monoclinic PtSSe2Y4 (space group P2/m)
functional: r2SCAN
interband ε2 (3 eV): 4.5
interband ε2 (5 eV): 7.0

monoclinic AuGa2Sr2 (space group C2/m)
functional: r2SCAN
interband ε2 (3 eV): 3.8
interband ε2 (5 eV): 5.4

orthorhombic B2Hf2Zn (space group Cmmm)
functional: r2SCAN
interband ε2 (3 eV): 14
interband ε2 (5 eV): 9.8

La2MgAg3Al4 (space group P-4m2)
functional: r2SCAN
interband ε2 (0.5 eV): 60
interband ε2 (0.75 eV): 36
interband ε2 (1 eV): 25
interband ε2 (1.25 eV): 19
interband ε2 (1.5 eV): 14
interband ε2 (2 eV): 17

orthorhombic Pt3Si4Ti2 (space group Cmce)
functional: r2SCAN
interband ε2 (0.5 eV): 39
interband ε2 (0.75 eV): 36
interband ε2 (1 eV): 26
interband ε2 (1.25 eV): 26
interband ε2 (1.5 eV): 24
interband ε2 (2 eV): 23

hexagonal CoHf6P2 (space group P-62m)
functional: r2SCAN
interband ε2 (3 eV): 16
interband ε2 (5 eV): 10

rhombohedral BaNiSn2 (space group R-3m)
functional: r2SCAN
interband ε2 (0.5 eV): 19
interband ε2 (0.75 eV): 23
interband ε2 (1 eV): 15
interband ε2 (1.25 eV): 12
interband ε2 (1.5 eV): 11
interband ε2 (2 eV): 8.0

Ca2Pt4Ga3Al (space group P-4m2)
functional: r2SCAN
interband ε2 (0.5 eV): 87
interband ε2 (0.75 eV): 64
interband ε2 (1 eV): 50
interband ε2 (1.25 eV): 35
interband ε2 (1.5 eV): 25
interband ε2 (2 eV): 16